First-principles data

* β-NaFeO2-type magnesium silicon nitride, carriers: electrons: HSE06 with spin-orbit coupling where it matters, at 300 K electron density-of-states effective mass (HSE06) 0.36 m₀
* K3Sm(PO4)2 (space group P21/m), Sm vacancy: r2SCAN with HSE06 band edges (remark: further charges may be stable; By its imaginary polar vibration the perfect crystal would distort at 0 K, and these numbers are for the undistorted form; 4f levels left out) transition level ε(2-/3-) measured from the VBM 2.58 eV, transition level ε(2-/3-) measured down from the CBM 4.26 eV
* C22H24CuN4O4 (space group P-1): r2SCAN+rVV10 24 component of the elastic stiffness tensor in Voigt notation 1.8 GPa, 25 component of the elastic stiffness tensor in Voigt notation -4.2 GPa, 26 component of the elastic stiffness tensor in Voigt notation -8.8 GPa, 34 component of the elastic stiffness tensor in Voigt notation 0.8 GPa, 35 component of the elastic stiffness tensor in Voigt notation -1.3 GPa, 36 component of the elastic stiffness tensor in Voigt notation 1.5 GPa
* C2CsO2 (space group C2/m): HSE06+BSE binding energy of the lowest zero-momentum exciton 3.095 eV
* F2FeNbNiO4 (space group Pm): r2SCAN+U 11 component of the elastic stiffness tensor in Voigt notation 200 GPa, 12 component of the elastic stiffness tensor in Voigt notation 118 GPa, 13 component of the elastic stiffness tensor in Voigt notation 137 GPa, 22 component of the elastic stiffness tensor in Voigt notation 380 GPa, 23 component of the elastic stiffness tensor in Voigt notation 118 GPa, 33 component of the elastic stiffness tensor in Voigt notation 194 GPa
* RbC6HO4Cl2·2H2O (space group P21/c): r2SCAN+rVV10 shifted to the HSE06 gap computed excess of the optical onset over the energy gap 0.00 eV, direct absorption edge (α = 10 μm⁻¹) 2.14 eV
* BiITe/BiI3 bilayer: r2SCAN+rVV10 E_b 9.73 meV/Å^2, interlayer distance 3.739 Å
* Ba2GaNbO6 (space group Fm-3m), O vacancy: r2SCAN with HSE06 band edges transition level ε(2+/1+) measured from the VBM 3.28 eV, transition level ε(2+/1+) measured down from the CBM 1.53 eV, transition level ε(1+/0) measured from the VBM 3.45 eV, transition level ε(1+/0) measured down from the CBM 1.36 eV, transition level ε(0/1-) measured from the VBM 4.13 eV
* AsSeTm (space group Pnma): r2SCAN modulus of elasticity in shear 55.9 GPa, Young's modulus (Y) 137 GPa, Poisson's ratio σ 0.23, crystallographic density D_x 8.32 g/cm3, hydrostatic bulk modulus 83.9 GPa, universal anisotropy 0.40
* Fe3Pd3Rh2 (space group Pmmm): r2SCAN 44 component of the elastic stiffness tensor in Voigt notation 105 GPa, 55 component of the elastic stiffness tensor in Voigt notation 117 GPa, 66 component of the elastic stiffness tensor in Voigt notation 86.2 GPa
* Mn2S4Ti (space group C2/m): r2SCAN square root of the per-axis mean-square displacement (MSD) of Mn at 298 K 0.105 Å, square root of the per-axis mean-square displacement (MSD) of Ti at 298 K 0.094 Å, square root of the per-axis mean-square displacement (MSD) of S at 298 K 0.091 Å
* LiPtTlZr (space group F-43m): r2SCAN energy separation between the two highest valence bands 0.00 eV